Pt5Ga3 deposited on Si(100) was studied in r2SCAN, where its interface energy equals -0.16 J/m².